Computed values

vdW-DF2 run on A15 V3Ge (Pm-3n) finished: spin moment at the V site = 0.00 Bohr magnetons
r²SCAN+rVV10 run on fcc Cu (111)/hexagonal Li3As (10-10) junction, coincidence cell 2 finished: shortest nearest-neighbour distance across the interface = 2.36 Å, interface dipole potential step ΔV = 2.50 eV
HSE06 + spin-orbit coupling run on ZnIn3AsSe4 (P1) finished: largest principal value of the undoped σ/τ tensor at 900 K = 0.00031 ×10¹⁸ per Ω m s, undoped σ/τ along the second-best conducting axis at 900 K = 0.00027 ×10¹⁸ per Ω m s, smallest principal value of intrinsic σ/τ at 900 K = 0.00026 ×10¹⁸ per Ω m s
r²SCAN+rVV10 run on C12H6Br4O4S (C2/c) finished: principal EFG component V_zz at the S site = -1.08 ×10²¹ V/m², asymmetry parameter of the electric field gradient at S = 0.10, magnitude of e²qQ/h at the S site = 1.81 MHz, highest-frequency S NQR line = 0.905 MHz
r²SCAN + spin-orbit coupling run on Sc2GeO5 (C2/c), p-type transport finished: S at carrier concentration 1e+18 cm⁻³ and T = 600 K = 709 μV/K, S at carrier concentration 1e+19 cm⁻³ and T = 600 K = 511 μV/K, S at carrier concentration 1e+20 cm⁻³ and T = 600 K = 312 μV/K
r²SCAN run on RbCaF3 (P4/mbm), K substituting for Rb, 1 in 6 finished: lattice parameter a = 6.232 Å, c = 4.470 Å, doped-site bond distance d_avg, averaged over the 12 nearest neighbours = 3.122 Å, change in cell volume per atom = -0.873 %
r²SCAN+rVV10 run on CsBiBe2Cl8 (R-3) finished: Cl 3p-band center vs. VBM (occupied states) = -1.85 eV
r²SCAN run on LaMnRhP2 (I-4m2) finished: resistivity–mean free path product along the worst axis = 41.5 ×10⁻¹⁶ Ω m²